GGA-PBEsol predicts that the (0001) surface plane of Co₃Nb (space group R3̄m, rhombohedral) (slab thickness = 8.2 Å) has a work function of 4.9 eV.
r²SCAN gives the (100) surface plane of IrSiTi (space group Pnma, orthorhombic) (top layer Ti, then Ir) a surface energy of 2.5 J/m2.
HSE predicts that Ba6AsSe3S2 (space group C2/m) has a calculated least direct gap of 1.19 eV.
HSE predicts that NaCl-type ILi has a calculated least direct gap of 5.30 eV. In the lab, it shows a band gap of 5.9 eV.
HSE predicts that CaN₂Zr (space group C2/c, monoclinic) has a calculated band gap of 1.3 eV.
r²SCAN+rVV10 predicts that P-3m1 SnS2(0001) on P63/mmc GaSe(0001) has a work of separation of 0.267 J/m², a shortest distance across of 3.76 Å and an interface dipole of 0.162 eV.
rMS-RPBEl predicts that PtTi₇ (space group Fm3̄m, cubic) (remark: doubtful: the average over energy may be far from the value at the Fermi level itself, and can even change the other way) has a density of states within about 0.2 eV of the Fermi level of 1.617 states/eV per atom.
r²SCAN + spin-orbit coupling predicts that Hf2VAl3 (space group P63/mmc) has an orbital moments (spins along c, V) of -0.101 μB and an orbital moments (spins along a, V) of -0.057 μB.
r²SCAN gives Ni₅Rh₂W (space group C2/m, monoclinic) a field gradient Vzz (W) of 8.63 ×10²¹ V/m², a field gradient's asymmetry (W) of 0.03, a field gradient Vzz (Rh) of -3.74 ×10²¹ V/m² and a field gradient's asymmetry (Rh) of 0.07.
HSE06 + spin-orbit coupling gives n-type conduction in wurtz-kesterite Ag₂S₄SiZn a Seebeck coefficient at 600 K (doping 1e+18 per cm³) of -396 μV/K, a Seebeck coefficient at 600 K (doping 1e+19 per cm³) of -207 μV/K and a Seebeck coefficient at 600 K (doping 1e+20 per cm³) of -68 μV/K.
r²SCAN predicts that Y2RhIrGa2 (space group Pmc21) has a bulk modulus of 122 GPa.
r²SCAN gives B₄InIr₄ (space group P4₂/n, tetragonal) an electrons per atom (filled shells, Ir 5d) of 7.8, a band centre from the Fermi level (filled shells, Ir 5d) of -4.02 eV, an electrons per atom (filled shells, In 5s) of 1.0, a band centre from the Fermi level (filled shells, In 5s) of -6.48 eV, an electrons per atom (filled shells, In 5p) of 1.6 and a band centre from the Fermi level (filled shells, In 5p) of -4.74 eV.
r²SCAN, with HSE06's ε∞ gives HLi₂O₂V (space group P3̄m1, trigonal) a static dielectric constant of 13.
HSE predicts that Al₂Ga₃P₂Sb₃ (space group R3m, rhombohedral) (ε_biax = +0.5% in the (0001) plane) has a calculated smallest direct gap of 0.851 eV, an energy relative to the unstrained cell of 0.587 meV/atom and a mean in-plane stress, positive in tension of 0.736 GPa.
r²SCAN gives KO₄RbRh₂ (space group P6̄m2, hexagonal) a volume of 13 Å³/atom.
r²SCAN gives Ni₃W₄ (space group P6/mmm, hexagonal) a formation energy of 0.1 eV/atom.
rev-vdW-DF2 predicts that BiCl₇Hf (space group Pmc2₁, orthorhombic) has a formation energy of -1.5 eV/atom.
OFR2 predicts that TaPt (space group Amm2) has a density of states within about 0.2 eV of the Fermi level of 0.813 states/eV per atom.
r²SCAN predicts that AcFO₄S (space group C2/m, monoclinic) has a hole mass (at 7° from the normal to the ab plane) of 4.1 m_e, a hole mass (at 7° from a) of 17 m_e and a hole mass (along b) of 36 m_e.
r²SCAN predicts that AlNiTi₂ (space group I4/mmm, tetragonal) has an interband ε2 (3 eV) of 17 and an interband ε2 (5 eV) of 9.4.
GGA-PBEsol predicts that CaGeO₇SiZr (space group P1, triclinic) has a volume of 13 Å³/atom.
r²SCAN+rVV10 predicts that RbHgInCl4 (space group P21/m) has a mean Bader basin volume (Rb) of 29.2 Å³, a mean Bader basin volume (Hg) of 39.4 Å³, a mean Bader basin volume (In) of 16.9 Å³ and a mean Bader basin volume (Cl) of 33.5 Å³.
r²SCAN+rVV10 predicts that BaPt2Bi2 (space group P21/m) has a permittivity at 633 nm (ε1) of -1.1 and a permittivity at 633 nm (ε2) of 12.
r²SCAN gives AlAuFe₂ (space group P4mm, tetragonal) a magnetic moment of 1.3 μB/atom.